Calculated properties

formula; symmetry; system; functional; result
WAlSi; P3₂12, No. 153; (112̄1) slab; the study of adsorption in HSE06 (starting from r2SCAN's structures); HSE06-calculated oxygen adsorption energy ΔE_O -1.166 eV
Cu₂TiSe₃; C2/m, No. 12; (2 0 1̄) slab; the study of adsorption in HSE06 (starting from r2SCAN+rVV10's structures); "HSE06-calculated oxygen adsorption energy ΔE_O 1.16 eV; HSE06-calculated sulfur adsorption energy ΔE_S 1.01 eV; HSE06 adsorption energy difference ΔE_O* − ΔE_S* 0.14 eV"